Computed values

Formula	Space group	Case	experiment	Method	Remark	Result
AlAsGa₅N₅	#156	-	-	r2SCAN+rVV10	-	a-axis length 3.282 Å; c lattice constant 16.48 Å; ρ 5.622 g cm⁻³; average nearest-neighbor distance ⟨d_NN⟩ 1.974 Å; shortest center-to-vertex distance in the Al coordination polyhedron 1.869 Å; distance from aluminum to the furthest atom in its first coordination sphere 1.869 Å
O₁₂Pu₃Rb₄Sr	#229	-	-	r2SCAN+U	-	volume magnetization μ_0M 0.21 T
Al₂Ru	#139	-1.5% uniaxial strain along [110]	unstrained Al2Ru (Fddd): density = 6.206 g/cm³ (X-ray)	r²SCAN	-	a-axis length 3.102 Å; c lattice constant 8.491 Å; ρ 6.305 g cm⁻³; average nearest-neighbor distance ⟨d_NN⟩ 2.558 Å; shortest center-to-vertex distance in the Ru coordination polyhedron 2.558 Å; distance from ruthenium to the furthest atom in its first coordination sphere 3.102 Å
LaMg₃Rh (0 1 0) surface	#11	outermost layer LaMgRh, subsurface 2 Mg	-	r²SCAN	-	work function φ 2.9 eV
VCr2Ru5	Fmm2	-	-	r²SCAN	-	total magnetic moment per atom 0.0 μ_B/atom
Ca2Ga(CN3)(CN2)	P1	-	-	r²SCAN	-	total magnetic moment per atom 0.0 μ_B/atom
L21 GeMnPd₂	-	-	-	r²SCAN	-	per-atom electron population of the occupied Ge(4p) states 3.1; normalized first moment of the occupied Ge 4p projected density of states about E_F -4.06 eV
Bi₂MgTe₄	#166	-	-	r2SCAN + SOC	The undoped crystal's own electrons and holes change the coefficient by 10 μV/K or more up to 10¹⁹ per cm³ at 600 K and up to 10²⁰ at 900 K, and the second set's often at heavier doping and lower temperature too. Those values, of which some even have their sign reversed, hang on the gap, and on giving electrons and holes the same relaxation time. r2SCAN usually makes a gap too narrow. HSE06 gives these bands a gap of 0.32 eV	undoped Seebeck coefficient at 300 K in the density-of-states scattering model -257 μV K⁻¹; undoped Seebeck coefficient at 600 K in the density-of-states scattering model -151 μV K⁻¹; undoped Seebeck coefficient at 900 K in the density-of-states scattering model -113 μV K⁻¹
Cs₂LiS₄V	#70	-	-	r2SCAN+rVV10	-	elastic constant C11 47.0 GPa; elastic constant C12 10.7 GPa; elastic constant C13 6.6 GPa; elastic constant C22 23.5 GPa; elastic constant C23 13.4 GPa; elastic constant C33 28.7 GPa
ordered CdTe₀.₅Se₀.₅ (0 0 1) surface	#115	-	-	r2SCAN+rVV10	-	γ_surf 0.5 J/m2
Cr₂LiO₆V	#146	-	-	r2SCAN+U	-	total magnetic moment per atom 0.6 μ_B/atom
FeCo6Ga5	Cmmm	-	-	r²SCAN	-	total magnetic moment per atom 0.0 μ_B/atom